F6 Li2 Sn1 (space group No. 162) by r²SCAN+rVV10 => conventional cell volume 94.05 Å³, number of formula units Z 1